Simulation summary

- Ni4BiAs3P4 in P1: DFT-PBEsol unit cell volume (12 atoms) 181.5 Å³
- BaCu2Ge in P63/mmc: DFT-r2SCAN unit cell volume 176.5 Å³, number of formula units Z 2
- herzenbergite (SnS): PET-OMat (a learned potential that was trained on PBE), at its own relaxed structure and not DFT's unit cell volume 205.2 Å³, number of atoms in the cell 8
- epsilon-CoSi: DFT-r2SCAN unit cell volume (Z = 4) 84.24 Å³
- RaPbSi2O6 in Cmcm: DFT-r2SCAN unit cell volume 647.6 Å³, number of atoms in the cell 40, volume per atom 16.19 Å³
- CaGa2O(BO3)2 in Ama2: DFT-HSE06 unit cell volume (48 atoms) 656.6 Å³
- Ga4PSb3 in P-43m: DFT-r2SCAN unit cell volume (8 atoms) 211.9 Å³
- NiIr2 in Immm: DFT-r2SCAN unit cell volume 78.24 Å³, number of formula units Z 2
- Ni2RhCu in P4/mmm: DFT-r2SCAN unit cell volume 46.80 Å³, number of atoms in the cell 4, volume per atom 11.70 Å³
- TlAg5Se3 in Cmcm: DFT-PBE unit cell volume 835.6 Å³, number of atoms in the cell 36
- RuIrCu3Al5 in Cm: DFT-HSE06 unit cell volume 284.3 Å³, number of formula units Z 2
- Pb2MgMoO6 in Fm-3m: revPBE+U unit cell volume 530.8 Å³, number of formula units Z 4